DFT results

* MoTaN in #129: PBEsol+DMFT Sommerfeld constant 5.217 mJ/(mol K²)
* Sr2Mn2CP2 in #12: PBEsol+DMFT Sommerfeld constant 15.477 mJ/(mol K²)
* ZrTi2N3 in I4/mmm, -1.5% uniaxial strain along [110]: PBEsol+DMFT Sommerfeld constant 6.474 mJ/(mol K²)
* LaRh2B2N in I4/mmm: PBEsol+DMFT Sommerfeld constant 2.388 mJ/(mol K²)
* ZrTi2Ni in Cmcm: r²SCAN energy above the convex hull 16 meV per atom, cohesive energy (E_coh) 5.15 eV per atom, total DOS at the Fermi energy 0.65 per eV per atom, bare linear specific-heat coefficient γb 6.12 mJ/(mol K²), mass per unit volume 6.02 g/cc
* YPd5As in P4/mmm: a learned potential, harmonic, at constant volume, without any electrons' part, on a structure that the potential relaxed and DFT didn't harmonic heat capacity at 298 K by a learned potential 166.6 J/(mol K)
* TiZnSn in #194, same cell size and shape as TiZnAl: PBEsol+DMFT Sommerfeld constant 13.173 mJ/(mol K²)
* chalcopyrite-ordered Ga2SbAs: r²SCAN+rVV10 CV at 50 K 31.2 J/(mol K), CV at 100 K 63.2 J/(mol K), CV at 200 K 87.2 J/(mol K), CV at 298 K 94.0 J/(mol K), CV at 600 K 98.4 J/(mol K), CV at 1000 K 99.2 J/(mol K)
* La8Zn2Ge in #12: r²SCAN energy above the convex hull 63 meV per atom, cohesive energy (E_coh) 3.76 eV per atom, total DOS at the Fermi energy 0.98 per eV per atom, bare linear specific-heat coefficient γb 25.4 mJ/(mol K²), mass per unit volume 6.42 g/cc
* Co3Ir7 in #12: r²SCAN energy above the convex hull 41 meV per atom, cohesive energy (E_coh) 6.36 eV per atom, total DOS at the Fermi energy 1.01 per eV per atom, bare linear specific-heat coefficient γb 23.8 mJ/(mol K²), mass per unit volume 18.92 g/cc, ΔHf (incl. SOC) 0.031 eV per atom
* AuSn with Pd on 3 of 10 Au sites and Al on 5 of 10 Sn sites: r²SCAN (remark: it fails the test of stability) reaction volume change ΔV/V0 (elements → compound) 1.17 %, formation enthalpy ΔHf -0.373 eV/atom, reaction energy for formation from competing phases 0.084 eV/atom
* MgBe2Se3 in #9: PET-OMAD-S (machine-learned potential) softest optical mode frequency at q = 0 (negative if unstable) 73.68 cm-1, average linear CTE at 300 K 6.802 ppm/°C, overall Grueneisen parameter (T = 300 K) 0.726, isobaric heat capacity Cp at T = 300 K 127.02 J/(mol K), absolute entropy at 298.15 K 154.02 J/(mol K)